First-principles data

[PET-OMat-S (machine-learned potential)] rhombohedral MnSe (R-3m, #166): cell volume (hexagonal axes) = 119.6 Å³, number of atoms in the cell = 6
[HSE06 hybrid DFT] trigonal FrLi3S2 (P-3m1, #164): unit cell volume = 204.2 Å³, number of atoms in the cell = 6
[HSE06 hybrid DFT] monoclinic Sc2InAl2N5 (C2/m, #12): unit-cell volume = 207.4 Å³, number of formula units Z = 2
[r²SCAN+rVV10] tetragonal AgInGeSe4 (I-4, #82): unit cell volume (14 atoms) = 365.0 Å³
[r2SCAN meta-GGA] tetragonal BaO2 (I4/mmm, #139): volume of the conventional unit cell = 99.66 Å³, number of atoms in the cell = 6
[RPBE] L12 TaRh3 (Pm-3m): unit cell volume (Z = 1) = 59.92 Å³, volume per atom = 14.98 Å³
[PET-OMat-S+D3(BJ) (machine-learned potential)] ilmenite-type ZnTiO3 (R-3, #148): unit cell volume (hexagonal axes, Z = 6) = 314.0 Å³
[GFN1-xTB (tight binding)] hexagonal TiWSe4 (P-6m2, #187): volume of the conventional unit cell (Z = 1) = 112.7 Å³, volume per atom = 18.79 Å³